Simulation summary

Li₂ReBr₆ [R3̄] by optB86b-vdW (remark: not the ground state) => total magnetic moment per formula unit 3.00 μB
MnAu5 [P-62m] by MS-PBEl (remark: other calculations of this phase find no net moment) => total magnetic moment per formula unit 4.47 μB
Tc₂C [P3̄1m] by DFT (r2SCAN) => total magnetic moment 0.00 μB per formula unit
Ca₂Mn₄N₂AsP [Amm2] by DFT (LDA) (remark: not the ground state) => total magnetic moment 4.69 μB/formula unit
GeNb₂O₇ [P1̄] by r2SCAN+rVV10 => net magnetic moment 0.00 μB per formula unit
Zn₃Ta₂O₈ [C2/c] by DFT (r2SCAN) => net magnetic moment 0.00 μB per formula unit
stannite-type CFTSe by DFT (r2SCAN) => magnetic moment 0.00 μB per formula unit
Mg₂TaN₃ [Cc] by DFT (r2SCAN) => net moment per formula unit 0.00 μB
AgFeGe₂O₆ [C222] by PBE+U => magnetic moment 0.00 μB/formula unit
C15 NbCr₂ [Fd3̄m] by DFT (r2SCAN) => total magnetic moment 0.00 μB per formula unit
SrCaMg₂Co₂Ga₄ [P4/mmm] by DFT (r2SCAN) (remark: another spin order may be lower) => net magnetic moment 2.18 μB per formula unit
TaV₂In [F4̄3m] by DFT (r2SCAN) => magnetic moment per formula unit 0.1 μB